Simulation summary

formula	space group	case	theory	ΔE_ads(CO) at the RPBE level [eV]
TaNb4S4	I4/m	(110) surface	RPBE	-1.18